Ga4P4S13Se3 (space group P1, No. 1) was studied in r2SCAN+rVV10, where its density equals 3.07 g/cm³ and its E_coh equals 3.58 eV/atom.

As2ScTi2Zr (space group I4mm, No. 107) was studied in DFT (r2SCAN), where its average volume per atom equals 17.7 A^3/atom.